InCu₂Se₂S [Cc] / r²SCAN / elastic constant (C46): -8.9 GPa
VRhCuS₄ [Imma] / r²SCAN (remark: metallic, and in good metals electrons carry most of the heat) / bulk over shear modulus: 2.73 / longitudinal sound speed: 5.81 km/s / transverse sound speed: 2.88 km/s / mean sound speed: 3.23 km/s / Debye temperature: 375 K / minimum lattice thermal conductivity: 0.98 W/(m K)
ZnAu₃Sc₂ [P3̄m1] / rev-vdW-DF2 (remark: doubtful: it includes the strain energy of another functional's geometry) / formation energy: -0.73 eV/atom
HZO (HfZrO₄) [Cmmm], at a pressure of 3 GPa / HSE06+BSE / binding energy of the lowest direct exciton: 0.434 eV / refractive index at 589 nm with excitons: 2.210
Mg6RhBi2 [P-62m], (10-10) surface, 21.1 Å film / LDA (remark: doubtful: it includes the strain energy of another functional's geometry) / surface energy: 0.54 J/m2
Sr2MgMoO6 [I4/m], electrons / HSE06 + SOC / highest power factor over relaxation time (300 K): 20 ×10¹⁰ W/(m K² s) / highest power factor over relaxation time (600 K): 48 ×10¹⁰ W/(m K² s) / highest power factor over relaxation time (900 K): 62 ×10¹⁰ W/(m K² s)
Al₆Cu₃Pt [P3m1] / SevenNet-0 (machine-learned potential) / volume: 15.3 Å³/atom
Cu₃Pt₄Cr [C2/m], Pd dopant on a Cu site (PdCu) (next to 4 Cr and 8 Pt), 1 out of 12 / HSE12s / density of states within about 0.4 eV of the Fermi level: 0.347 states/eV per atom / net spin moment of the cell: 14.13 μB / largest spin moment on one atom: 3.404 μB
Cu₂CaAs₂ [I4/mmm] / r²SCAN / density: 5.904 g/cm³ / mean distance to the nearest neighbour: 2.592 Å / lattice constant a: 4.073 Å / lattice constant c: 10.75 Å / mean distance from the Cu site to its 4 nearest neighbours: 2.447 Å
NbW [P4/nmm] / PBEsol+DMFT / largest lasting moment of a d shell in the paramagnet: 0.055 μB / largest instantaneous moment of a d shell: 1.720 μB / mass enhancement of the quasiparticles: 1.049
PtSi [Pm-3m] / TM / density of states within about 0.2 eV of the Fermi level: 0.313 states/eV per atom / mean Fermi velocity: 10.56 10⁵ m/s
BiAgBaSe₃ [P2₁/m] / r2SCAN+rVV10 / nearest neighbours (Ag–Se): 2.73 Å / nearest neighbours (Bi–Se): 2.90 Å / nearest neighbours (Ba–Se): 3.29 Å
Y2Ni2B2CN [P4mm] / r²SCAN / field gradient Vzz (Ni): 2.69 ×10²¹ V/m² / field gradient's asymmetry (Ni): 0.07 / quadrupole coupling size (Ni): 10.5 MHz / highest NQR line (Ni): 5.27 MHz / field gradient Vzz (C): -1.71 ×10²¹ V/m² / field gradient's asymmetry (C): 0.00
Ga₂Ag₂SeS₃ [C2], Sb dopant on a S site (SbS) / the study of a defect (r2SCAN, against HSE06's band edges) / defect's formation energy in mid-gap, under the growth that favours it: 1.19 eV / defect's formation energy in mid-gap on its cheapest site, under the growth that favours it: 1.19 eV
BiGaV2S6 [P21/m] / r2SCAN+rVV10 / net magnetic moment: 0.00 μB/atom
GaZn₆Ag₅ [Immm] / r²SCAN / interband ε2 (3 eV): 9.5 / interband ε2 (5 eV): 2.5
V₃TlO₈ [P2₁/m], 300 K / r²SCAN / median free path (heat carriers): 1.9 nm / median speed (heat carriers): 1.6 km/s / median lifetime (heat carriers): 1.2 ps
RuTi₂Si₂ [Immm], +0.8% biaxial strain parallel to (001) / HSE06 (remark: without LO-TO splitting) / highest zone-center phonon frequency: 494 cm-1
CeLa₃K₄S₈ [R3̄m] / r2SCAN+rVV10 / other spins edge below the valence band top: 2.01 eV / other spins edge above the conduction band bottom: 0.05 eV
AlNaS₂ [I4̄2d] / HSE06 with spin-orbit coupling where it matters, averaged at 300 K, over all directions / mean hole mass in HSE06: 1.36 mₑ
Cs₂TeO₂F₄ [I4/mmm] / SevenNet-l3i5 (machine-learned potential) (remark: doubtful: the cell's symmetry or starting geometry may have kept it from a lower structure) / bulk modulus: 14 GPa
Rb2SiAs2 [Ibam] / r2SCAN+rVV10 / mean Bader charge (Rb): 0.76 e / mean Bader charge (Si): 1.09 e / mean Bader charge (As): -1.31 e
Rb4CaZn3F12 [Im-3m] / r2SCAN shifted to the HSE06 gap / refractive index at long wavelengths: 1.49 / electronic permittivity: 2.22 / refractive index at 589 nm: 1.50 / Abbe number: 99 / onset of direct absorption at 1 per μm: 8.43 eV / calculated onset above band gap: 1.48 eV
Ga2Ge2Te [I41/amd] / r²SCAN / volume: 25.8 Å³/atom